Calculated properties

compound & space group & case & functional & remark & γ$_{el}$ [mJ/(mol K²)] \\
\hline
hexagonal Cr$_{2}$MoVN$_{4}$ & #187 & (0001) in-plane biaxial strain of -2.25% & PBEsol+DMFT & - & 12.760 \\
tetragonal MgVCo$_{2}$ & #123 & - & PBEsol+DMFT & - & 21.936 \\
monoclinic PdAg & #12 & - & PBEsol+DMFT & - & 1.214 \\
monoclinic CoNi$_{2}$Se$_{4}$ & #12 & +1% (010) biaxial strain, out-of-plane dimension fixed & PBEsol+DMFT & - & 14.000 \\
Co2PdPtMn8 & C2/m & - & PBEsol+DMFT & - & 171.7 \\
orthorhombic Ti$_{2}$TaMoS$_{8}$ & #25 & - & PBEsol+DMFT & - & 5.51 \\
TaNb4CN4 & I4mm & (110) surface, 6.6 Å film & PBEsol+DMFT & - & 11.66 \\
rhombohedral Pt$_{3}$Mn$_{4}$ & #146 & under 10 GPa & PBEsol+DMFT & not the ground state & 94.43 \\